TiGeO<sub>4</sub> (P2<sub>1</sub>/c), titanium vacancy defect (v<sub>Ti</sub>)
functional: r2SCAN with HSE06 band edges
(3−/4−) charge transition level above the VBM: 1.12 eV
(3−/4−) charge transition level below the CBM: 2.11 eV